First-principles data

DFT (r2SCAN) predicts that Na₃Al₂(PO₄)₂F₃ (Cmc2₁) has an electron effective mass along the a axis of 0.52 mₑ, a me*[010] of 0.55 mₑ and an electron effective mass along c of 0.56 mₑ.
DFT (r2SCAN) gives Ag₃InAl (P2₁/c) a ρλ figure of merit along the worst transport axis of 14.3 ×10⁻¹⁶ Ω m².
DFT (r2SCAN) predicts that Tl₂GeF₄ (Fmm2) has an energy above hull (E_hull) of 96 meV atom⁻¹, a crystal binding energy relative to isolated atoms of 3.68 eV per atom, a crystal density of 5.83 g/cm³ and a formation energy per atom including spin-orbit coupling of -1.969 eV per atom.
DFT (r2SCAN) gives Lu₄HfZrN₆ (C2/m) an average distance from Hf to its 6 nearest neighbors of 2.274 angstrom and an average distance from Zr to its 6 nearest neighbors of 2.301 angstrom.
DFT (r2SCAN) predicts that SrRuIrGa₂ (I-4m2) has a density of states at the Fermi energy including spin-orbit interaction of 0.62 per eV per atom.
r2SCAN+SOC predicts that n-type carriers in Li₂TeO₃ (C2/c) has a peak τ-scaled power factor σS²/τ at room temperature of 8.3 ×10¹⁰ W/(m K² s), a peak τ-scaled power factor σS²/τ at 600 K of 13 ×10¹⁰ W/(m K² s) and a peak τ-scaled power factor σS²/τ at 900 K of 16 ×10¹⁰ W/(m K² s).
r2SCAN+rVV10 predicts that FrAg₂Br₃ (Cmcm) has a me*[010] of 0.31 mₑ, an electron effective mass along the a axis of 0.32 mₑ and an electron effective mass along c of 0.34 mₑ.
r2SCAN with HSE06 band edges predicts that Al incorporated on the Ti sublattice in baddeleyite-type TiO₂ has a number of unpaired spins in charge state +1 of 0.00, a number of unpaired spins in charge state 0 of 1 and a number of unpaired spins in charge state -1 of 0.00.
r2SCANh gives Mg₃₂BC₁₅ (Im-3m) a calculated band-gap energy of 0.00 eV.
DFT (r2SCAN) gives SrAgZn (C2/m) a lightness in the CIE L*a*b* color space of 86, an a* (CIELAB colour) of -3, a b* (CIELAB color) of 0.00 and a colour coordinate C* (CIELAB) of 3.
DFT (r2SCAN) gives Sc₆C₂O (C2/m) a 400–700 nm absorption cross section per volume of a sphere in water in the small-particle limit of 22 μm²/μm³ and a 700–1350 nm absorption cross section per volume of a sphere in water in the small-particle limit of 8.4 μm²/μm³.
r2SCAN+rVV10 gives monolayer germanium selenide stacked on monolayer Sb₂Te₂Se an interlayer binding energy of 19.03 meV/Å^2, a d_interlayer of 3.309 angstrom and an interface dipole Δ of 0.05 eV.
hybrid DFT (HSE06) predicts that La₃RhO₇ (Cmcm) has a calculated band-gap energy of 0.99 eV.
DFT (r2SCAN) gives the (100) face of Pd₄S (P-42₁c) (remark: perhaps lowered by a distortion) a surface energy of 1.20 J/m2.
DFT (r2SCAN) predicts that NaLaHgF6 (P3) has a conduction-band effective mass parallel to the ab plane of 0.77 mₑ and an electron effective mass along c of 0.61 mₑ.
DFT (r2SCAN) gives NpFe4P12 (Im-3) an atomic volume of 13.7 Å3/atom.
MACE-MPA-0 (machine-learned potential) predicts that La3O2S (P-3m1) has a lowest zone-centre optic mode frequency (negative when imaginary) of 80.46 cm-1.
DFT (r2SCAN) gives K₂NaRuF₆ (P2₁/c) an abs(CQ) for Na of 0.184 MHz, a highest zero-field quadrupole resonance frequency of the Na nuclei of 0.094 MHz, a Ru-site Vzz of -23.5 ×10²¹ V/m², an EFG asymmetry parameter η at the Ru site of 0.01, an abs(CQ) for Ru of 261 MHz and a highest zero-field quadrupole resonance frequency of the Ru nuclei of 78.3 MHz.
hybrid DFT (HSE06) gives SnSiC (P-3m1) (+3% uniaxial strain along [1-100]) (remark: without LO-TO splitting) a highest-frequency Γ mode without LO–TO splitting of 884 cm-1.
DFT (r2SCAN) predicts that K₃AmF₈ (I4/mmm) has a number of 3p electrons per potassium atom in filled states of 6.0, a DOS-weighted average of E − E_VBM over occupied K 3p states of -9.71 eV, a number of 6d electrons per americium atom in filled states of 1.1, a DOS-weighted average of E − E_VBM over occupied Am 6d states of -3.11 eV, a number of 5f electrons per americium atom in filled states of 5.5 and a DOS-weighted average of E − E_VBM over occupied Am 5f states of -1.74 eV.
DFT (PBEsol) predicts that Mn substituting for Fe in Be4FeSi (F-43m) (1 in 8) has a substitution energy of 0.57 eV.
DFT (r2SCAN) predicts that Zn₂SiF₈ (C2/m) (300 K) has a 100 × F_cubic/F_harmonic at classical thermal displacements of 16, a percent of heat-carrying phonon scattering due to four-phonon processes of 16 and a wave-like tunneling share of κL in percent of 10.
r2SCAN with HSE06 band edges predicts that a native Sn interstitial in SrSnS₃ (Pnma) (remark: further charges may be stable) has a zero-phonon line (ZPL) for electron capture at q = +3 of 1.20 eV, a Franck-Condon shift dFC for capture of an electron by a center of charge +3 of 0.42 eV, an emission peak energy for radiative electron capture in charge state +3 of 0.79 eV and a full width at half maximum of the emission band at room temperature for electron capture at charge +3 of 0.37 eV.
DFT (r2SCAN) predicts that AgMnSe₂ (R3m) has a Mn atomic magnetic moment μ(Mn) of 3.98 μB.